monoclinic FLa2NSe (space group C2/m) by r2SCAN meta-GGA => mean La on-site force constant 167 N/m, mean N on-site force constant 146 N/m, mean Se on-site force constant 72 N/m, mean F on-site force constant 80 N/m
monoclinic Cl6CuOs (space group C2/m) by r²SCAN+rVV10 => mean Cu on-site force constant 127 N/m, mean Os on-site force constant 324 N/m, mean Cl on-site force constant 103 N/m
orthorhombic AlGaSe5Sr2 (space group Cmc2_1) by r²SCAN+rVV10 => mean Sr on-site force constant 73 N/m, mean Ga on-site force constant 165 N/m, mean Al on-site force constant 105 N/m, mean Se on-site force constant 106 N/m
Mg3ZnO4 (space group Pmmm) by r2SCAN meta-GGA => mean Mg on-site force constant 184 N/m, mean Zn on-site force constant 152 N/m, mean O on-site force constant 185 N/m
cubic Cs3SbSe3 (space group P2_13) by r²SCAN+rVV10 => mean Cs on-site force constant 27 N/m, mean Sb on-site force constant 150 N/m, mean Se on-site force constant 70 N/m
rhombohedral F6PdZr (space group R-3) by r2SCAN meta-GGA => mean Pd on-site force constant 224 N/m, mean Zr on-site force constant 449 N/m, mean F on-site force constant 119 N/m
monoclinic N3ScW (space group P2_1/m) by r2SCAN meta-GGA => mean Sc on-site force constant 190 N/m, mean W on-site force constant 694 N/m, mean N on-site force constant 291 N/m
hexagonal GaHf5Sb3 (space group P6_3/mcm) by r2SCAN meta-GGA => mean Hf on-site force constant 158 N/m, mean Ga on-site force constant 167 N/m, mean Sb on-site force constant 159 N/m
orthorhombic Pd3S8Ta2 (space group Pbam) by r2SCAN meta-GGA => mean Pd on-site force constant 223 N/m, mean Ta on-site force constant 311 N/m, mean S on-site force constant 168 N/m
zircon-type AsO4Y by r2SCAN meta-GGA => mean Y on-site force constant 230 N/m, mean As on-site force constant 805 N/m, mean O on-site force constant 269 N/m
tetragonal CoIn3 (space group P4_2/mnm) by r2SCAN meta-GGA => mean Co on-site force constant 129 N/m, mean In on-site force constant 93 N/m
orthorhombic InOTi3 (space group Cmcm) by r2SCAN meta-GGA => mean Ti on-site force constant 166 N/m, mean In on-site force constant 151 N/m, mean O on-site force constant 199 N/m